Hf1 Si4 Ti3 (Pm); r²SCAN; per-atom electron population of the occupied Hf(5d) states: 3.4; band center ε_5d − EF of occupied Hf states: -2.79 eV; per-atom electron population of the occupied Ti(3d) states: 3.1; band center ε_3d − EF of occupied Ti states: -1.98 eV; per-atom electron population of the occupied Si(3p) states: 3.0; band center ε_3p − EF of occupied Si states: -4.03 eV
Rb2 S4 Sc1 Y1 (P-3m1); HSE06; unit-cell parameter a: 3.956 Å; lattice parameter c: 15.23 Å; mass per unit volume: 3.483 g/cm^3; average nearest-neighbor distance ⟨dNN⟩: 2.845 Å; shortest nearest-neighbor distance: 2.652 Å
Hf3 N1 Si1 (Cmcm); r²SCAN; absorption cross section per unit volume of a small sphere in water from 400 to 700 nm: 16 μm²/μm³; absorption cross section per unit volume of a small sphere in water from 700 to 1350 nm: 6.0 μm²/μm³
Ca2Rh2As (C2/c); r²SCAN; electric field gradient Vzz at As: -4.60 ×10²¹ V/m²; arsenic electric field gradient (EFG) asymmetry parameter: 0.32; magnitude of e²qQ/h at the As site: 34.6 MHz; max. NQR freq. (As): 17.6 MHz
GaAs1−xSbx (x = 0.5625)/In0.5Ga0.5As0.5Sb0.5 interface on InP(001); HSE06 with spin–orbit coupling; conduction-band edge of In0.5Ga0.5As0.5Sb0.5 above that of GaAs0.4375Sb0.5625: -0.192 eV; valence-band edge of GaAs0.4375Sb0.5625 above that of In0.5Ga0.5As0.5Sb0.5: -0.0922 eV; computed bandgap of GaAs0.4375Sb0.5625: 0.693 eV; computed bandgap of In0.5Ga0.5As0.5Sb0.5: 0.409 eV
B1 Cu2 H2 Li1 O10 P2 (C2/c); r²SCAN; √⟨u_a²⟩ of Li at 298 K: 0.161 Å; RMS atomic displacement (Li, b axis, 298 K): 0.132 Å; rms vibrational amplitude of lithium in the c direction at 298 K: 0.177 Å; √⟨u_a²⟩ of Cu at 298 K: 0.100 Å; RMS atomic displacement (Cu, b axis, 298 K): 0.081 Å; rms vibrational amplitude of copper in the c direction at 298 K: 0.074 Å
Al1 N1, Ga_{Al}-Y_{Al}; PBE0; binding energy Eb (isolated defects minus complex) for Ga_{Al}^× + Y_{Al}^• → (Ga_{Al}–Y_{Al})^•: 0.01 eV; binding energy Eb (isolated defects minus complex) for Ga_{Al}^× + Y_{Al}^× → (Ga_{Al}–Y_{Al})^×: -0.01 eV
K1 Rb3 Se6 Th2 (C2/m); r²SCAN+rVV10; formation enthalpy: -1.80 eV/atom
Br6 Ge2 Mg1 (C2/m); HSE06; computed band gap of the monolayer: 3.41 eV
Y2TiSnO7 (Imma); r²SCAN; formation enthalpy: -3.24 eV/atom
Sr2TaN3 (C2/c), electrons; r²SCAN with spin–orbit coupling; 900 K Seebeck coefficient when doped to 1e+18 carriers per cubic centimeter: -782 μV K⁻¹; 900 K Seebeck coefficient when doped to 1e+19 carriers per cubic centimeter: -584 μV K⁻¹; 900 K Seebeck coefficient when doped to 1e+20 carriers per cubic centimeter: -386 μV K⁻¹; 900 K Seebeck coefficient when doped to 1e+21 carriers per cubic centimeter: -191 μV K⁻¹
Al1 Ga1 S3 (R3c); revM06; computed VBM–CBM gap: 4.17 eV
Co2 Si1 (Pnma); r²SCAN; mass per unit volume: 7.74 g/cm^3; E_coh: 5.02 eV/atom; Fermi-level density of states: 0.473 per eV per atom [experiment: density 7.28 g/cm³ (C37)]
TiCu2Al/GaN (0001) Schottky junction; r²SCAN with HSE06 band edges (remark: this method failed its lab check); electron barrier height: 0.57 eV; hole barrier height: 2.58 eV
GaAl3Sb3As (R3m); LAK; formation enthalpy: -0.30 eV/atom
CsCl-type YTl (Pm-3m); r²SCAN; optical dielectric constant (real part, 633 nm): -5.1; imaginary part of the dielectric function at 633 nm: 26
C4 Ga1 Ti6 (Cmcm), neutral V_{Ga} defect, Ga-rich; r²SCAN; formation energy before relaxation: 2.79 eV
Al1 Ba1 Ga1 Te4 (P4/nbm), Ga_{Al} defect, in the growth that favours it most; r²SCAN+rVV10 with HSE06 band edges; formation energy E_f of the defect with charge 0 for a Fermi level at the top of the valence band: 0.00 eV
gamma-BaAlF5 (P21), electrons; r²SCAN with spin–orbit coupling; maximum S²σ/τ at 300 K: 3.0 ×10¹⁰ W/(m K² s); maximum S²σ/τ at 600 K: 8.0 ×10¹⁰ W/(m K² s); maximum S²σ/τ at 900 K: 13 ×10¹⁰ W/(m K² s)
S1 V1 (P6_3/mmc); r²SCAN; pressure coefficient dω/dp of the highest optical phonon: 5.2 cm-1/GPa; Grüneisen parameter γi of the highest-wavenumber mode: 1.42; minimum mode Grüneisen parameter γ_min (ω ≥ 50 cm-1): 1.28; B0: 96 GPa
Na4MnPu3Se8 (R-3m); r²SCAN+rVV10; charge-current spin polarization Pj: 100 %
Fe4 Mn1 O10 Sr5 (Cmmm); HSE06; largest unsigned sphere-projected magnetic moment among manganese sites: 3.81 μ_B; largest unsigned sphere-projected magnetic moment among iron sites: 3.40 μ_B
Al1 O6 Ta3 (P6_322), temperature: 300; r²SCAN; c-axis κ_lat at 300 K from first-principles Boltzmann transport (r²SCAN): 12.01 W/m-K
YAu2O4 (C2/c); r²SCAN; ratio of bulk to shear moduli (K/G): 2.95; longitudinal speed of sound: 4.79 km s⁻¹; transverse wave speed cT: 2.31 km s⁻¹; mean acoustic wave velocity: 2.60 km s⁻¹; θD: 331 K; minimum lattice thermal conductivity: 0.95 W/m-K